Computed values

crystal; symmetry; case; functional; mean outward relaxation of the nearest neighbours around the defect [Å]; greatest distance moved by any host atom [Å]
Bi2Se3; P-1, triclinic; neutral Se vacancy (V_{Se}) (4-fold site), 30-atom cell; r²SCAN; -0.106; 0.280